TaRuRhAl in No. 119 by r2SCAN+SOC => unit cell volume (8 atoms) 117.4 Å³
MgZrCo in No. 63 by r2SCAN => unit cell volume (12 atoms) 222.8 Å³
Y4Se3S in No. 221 by PBEsol => cell volume 178.8 Å³, number of formula units Z 1
Mo4TiSTe9 in Cm by r2SCAN+rVV10 => unit-cell volume (30 atoms) 765.2 Å³
HgZn3STe3 in P3m1 by MACE-MPA-0 (machine-learned potential) => volume of the conventional unit cell 233.3 Å³, number of formula units Z 1
Ta2MoPb in No. 129 by r2SCAN => cell volume (8 atoms) 165.0 Å³
GaAl4As4Sb in No. 44 by r2SCAN => unit-cell volume 482.2 Å³, number of formula units Z 2
ZnHg3Se4 in No. 121 by r2SCAN => cell volume 442.3 Å³, number of formula units Z 2, volume per atom 27.64 Å³
CuSe6Cl2 in No. 2 by r2SCAN+rVV10 => conventional cell volume 224.5 Å³, number of formula units Z 1
potassium bismuth sulfide (KBiS2) in No. 164 by HSE06 => unit cell volume 110.2 Å³, number of formula units Z 1, volume per atom 27.54 Å³
LuGa3O6 in No. 29 by r2SCAN => unit cell volume 896.0 Å³, number of formula units Z 8, volume per atom 11.20 Å³
LaY2LuO6 in Pm by MACE-MPA-0+D3(BJ) (machine-learned potential) => unit cell volume 139.8 Å³, number of atoms in the cell 10, volume per atom 13.98 Å³
Hg4SiGe3Te4 in No. 156 by r2SCAN => cell volume V 340.4 Å³, number of formula units Z 1, volume per atom 28.37 Å³
K2GeSe2S in No. 12 by r2SCAN+rVV10 => unit cell volume (24 atoms) 717.4 Å³
CaSb2O4 in No. 12 by PET-OMAD-S+D3(BJ) (machine-learned potential) => volume of the unit cell (Z = 4) 426.9 Å³
TaNb3S8 in No. 160 by LDA => cell volume (hexagonal axes) 651.3 Å³, number of formula units Z 3
Mg2ZrCu in No. 139 by r2SCAN => unit-cell volume (16 atoms) 306.4 Å³
Y2Ag2Ge3 in No. 63 by r2SCAN => cell volume V (Z = 4) 568.7 Å³
VMn2Ga in No. 123 by r2SCAN (remark: doubtful) => cell volume 55.41 Å³, number of atoms in the cell 4
VWGe2Si2 in No. 65 by PBE => unit cell volume 170.9 Å³, number of atoms in the cell 12
TaWMo2Se8 in No. 187 by GFN1-xTB (tight binding) (remark: doubtful: it relaxed to a cell whose proportions differ from the given one's by over 8%) => unit cell volume (Z = 1) 232.1 Å³, volume per atom 19.34 Å³
Sr2Cu2IrO5 in No. 65 by r2SCAN => conventional cell volume (Z = 2) 272.4 Å³, volume per atom 13.62 Å³
Ba2Au4SiGeS4Se4 in No. 3 by MACE-MPA-0 (machine-learned potential) => cell volume V 444.1 Å³, number of formula units Z 1, volume per atom 27.76 Å³
half-Heusler HfRhAs by optB88-vdW => unit cell volume (Z = 4) 227.7 Å³